{"formula": "magnesium silicon phosphide", "sg": "Pna21, orthorhombic", "case": "magnesium monovacancy, growth conditions most conducive to defect formation", "xc": "r2SCAN with HSE06 band edges", "remark": "further charges may be stable", "defect formation energy ΔHD,q (q = +2, EF = EV) [eV]": 1.62, "defect formation energy ΔHD,q (q = +1, EF = EV) [eV]": 2.39, "defect formation energy ΔHD,q (q = -1, EF = EV) [eV]": 3.42, "defect formation energy ΔHD,q (q = -2, EF = EV) [eV]": 4.58}
{"formula": "Ra3GaN3", "sg": "P63/m", "case": "temperature: 300", "xc": "Boltzmann equation in r2SCAN", "mean relative phonon linewidth at 300 K (BTE, r2SCAN) [%]": 3.06, "relative coherence contribution to the lattice thermal conductivity at 300 K (BTE, r2SCAN) [%]": 7.04}
{"formula": "Ca3Nb2O8", "sg": "R-3m, rhombohedral", "xc": "SG4", "V/N [A^3/atom]": 14.3}
{"formula": "ScCrC2", "sg": "P4/nmm, tetragonal", "xc": "HSE06 hybrid DFT", "stiffness matrix element C33 [GPa]": 501.2, "stiffness matrix element C44 [GPa]": 82.31, "νH": 0.291, "isotropic aggregate VP [km/s]": 8.544, "polycrystalline transverse sound velocity [km/s]": 4.642, "θD from elastic constants [K]": 709.9}
{"formula": "ordered In0.2Ga0.4Al0.4As", "sg": "I-4m2, tetragonal", "xc": "r2SCAN meta-GGA", "lowest zone-center optical phonon frequency (negative if imaginary) [1/cm]": 53.74, "lattice thermal conductivity (κxx + κyy + κzz)/3 at 300 K [W m-1 K-1]": 21.13, "phonon thermal conductivity κph in the plane normal to c at 300 K [W m-1 K-1]": 25.45, "directionally averaged lattice thermal conductivity at 300 K without isotope scattering [W m-1 K-1]": 21.30}
{"formula": "Nb2PdSn", "sg": "Immm, orthorhombic", "xc": "r2SCAN meta-GGA", "bulk elastic modulus [GPa]": 174}
{"formula": "SiH2S", "sg": "Pmmn, orthorhombic", "xc": "r2SCAN+rVV10", "principal EFG component Vzz at the S site [×10²¹ V/m²]": -14.9, "asymmetry parameter of the electric field gradient at S": 0.57, "absolute value of the nuclear quadrupole coupling constant of sulfur [MHz]": 25.1, "position of the highest-frequency peak in the sulfur NQR spectrum [MHz]": 13.2}
{"formula": "Rb2C6O4Br2·2H2O", "sg": "P21/c, monoclinic", "xc": "r2SCAN+rVV10", "absolute value of the nuclear quadrupole coupling constant of bromine [MHz]": 550, "position of the highest-frequency peak in the bromine NQR spectrum [MHz]": 275}
{"formula": "NdCuOTe", "sg": "P4/nmm, tetragonal", "xc": "r2SCAN meta-GGA", "V/N [A^3/atom]": 19.9}
{"formula": "Ru3Rh", "sg": "P-6m2, hexagonal", "case": "cobalt on the rhodium site (site 2 of 2), 16.7% Co doping", "xc": "rev-vdW-DF2", "remark": "doubtful", "net magnetic moment of the simulation cell (spin only) [μ_B]": 1.114}
{"formula": "Be2SiS2Br4", "sg": "Ibam, orthorhombic", "case": "aluminum on the silicon site", "xc": "the study of a defect (r2SCAN+rVV10, along one configuration coordinate)", "remark": "relaxed again to a volume 9% smaller than its try's", "RT width of the acceptor PL band [eV]": 0.31, "HR factor of the defect": 3.9}
{"formula": "MnSO4·5H2O", "sg": "P-1", "xc": "r2SCAN+U+rVV10", "average QTAIM charge of Mn [e]": 1.63, "average QTAIM charge of H [e]": 0.64, "average QTAIM charge of S [e]": 4.07, "average QTAIM charge of O [e]": -1.34}